DFT results

r2SCAN+rVV10 gives K2PaU2S6 (potassium protactinium uranium sulfide) [C2/m, no. 12] a formation energy from the elements of -1.8 eV/atom.
r2SCAN+U gives Ca3Co2Si4O14 [Cm] a formation energy from the elements of -2.8 eV/atom.
r²SCAN gives the Ca-Y-Ga-Al compound CaYGa2Al2 [P-3m1, no. 164] a formation energy from the elements of -0.5 eV/atom.
r²SCAN gives the La-Ir-Ga compound La3IrGa [P-1, no. 2] a formation energy from the elements of -0.6 eV/atom.
LDA gives KAgBr2 (potassium silver bromide) [P4/mmm, no. 123] (1 + 1 superlattice) a formation energy from the elements of -1.2 eV/atom.
r2SCAN+U predicts that CaWF5 [P21/c] has a formation energy from the elements of -3.2 eV/atom.
r2SCAN+rVV10 gives Sn4S5 (tin sulfide) [I4/m, no. 87] a formation energy from the elements of -0.4 eV/atom.
r²SCAN predicts that the Sr-Pt-Zn-Ga compound Sr2Pt4Zn3Ga [P-4m2, no. 115] has a formation energy from the elements of -0.8 eV/atom.
r²SCAN gives the La-Co-Pd compound La4Co2Pd [I-42d, no. 122] a formation energy from the elements of -0.2 eV/atom.
MACE-MPA-0 (machine-learned potential) gives Ca4PBr5 [C2/m] a formation energy from the elements of -2.0 eV/atom.
r2SCAN+rVV10 gives BiTaO4 (bismuth tantalum oxide) [C2/c, no. 15] a formation energy from the elements of -2.5 eV/atom.
In the lab, MgO (periclase, Fm-3m) shows a formation enthalpy of -3.117 eV/atom (298 K, calorimetry). r²SCAN gives MgO (magnesium oxide) [Pm-3m, no. 221] a formation energy from the elements of -2.2 eV/atom.
GGA-PBEsol predicts that InGa3AsBi3 [R3m, no. 160] has a formation energy from the elements of 0.0 eV/atom.
r2SCAN+rVV10 predicts that Rb2SnSb (rubidium tin antimonide) [Pbcm, no. 57] has a formation energy from the elements of -0.5 eV/atom.
GGA-PBEsol predicts that the Fe-Co compound Fe7Co [Fmmm, no. 69] (remark: doubtful) has a formation energy from the elements of 0.0 eV/atom.
r²SCAN predicts that the Mg-Ga-Sn compound Mg4Ga2Sn3 [P-1, no. 2] has a formation energy from the elements of -0.1 eV/atom.
r2SCAN+U predicts that ZnNi9O10 (zinc nickel oxide) [P-1, no. 2] has a formation energy from the elements of -1.3 eV/atom.
r²SCAN predicts that BiAuO2 [C2/c] has a formation energy from the elements of -0.8 eV/atom.
r²SCAN predicts that the Y-Cu-Ga compound YCu9Ga2 [I41/amd, no. 141] has a formation energy from the elements of -0.2 eV/atom.
r²SCAN predicts that Ca2Al3Si [P6/mmm] has a formation energy from the elements of -0.4 eV/atom.
HSE06 gives SrV4O10 (strontium vanadium oxide) [P-1, no. 2] a formation energy from the elements of -2.7 eV/atom.
r²SCAN predicts that CaNi5B2 (calcium nickel boride) [Immm, no. 71] has a formation energy from the elements of -0.3 eV/atom.
r²SCAN gives WPt2Se4STe [Cm, no. 8] a formation energy from the elements of -0.3 eV/atom.
r2SCAN+rVV10 predicts that Cd9O2S7 [P21, no. 4] has a formation energy from the elements of -0.9 eV/atom.
PET-MAD-S 1.6 (machine-learned potential) gives RbClF6 [R-3m] a formation energy from the elements of -1.3 eV/atom.
r2SCAN+rVV10 gives Ra2PBr [R-3m, no. 166] a formation energy from the elements of -1.7 eV/atom.
r2SCAN+rVV10 gives HgGe2Bi2 [P-1, no. 2] a formation energy from the elements of 0.0 eV/atom.
r²SCAN gives Sr2Pd6GaAs [R-3m] a formation energy from the elements of -0.7 eV/atom.
RPA@r2SCAN gives WGe2 (tungsten germanide) [I4/mmm, no. 139] a formation energy from the elements of 0.1 eV/atom.
r2SCAN+rVV10 predicts that Y8As4Se3 [C2/m, no. 12] has a formation energy from the elements of -1.8 eV/atom.
Experimentally, SiC (P63mc) has a formation enthalpy of -66.6 kJ/mol (4H). PET-OMAD-S (machine-learned potential) predicts that 4H-SiC (started as P63mc (form 2)) has a formation energy from the elements of -0.3 eV/atom.
GGA-PBEsol predicts that Ta5C3P2 [R-3m, no. 166] has a formation energy from the elements of -0.8 eV/atom.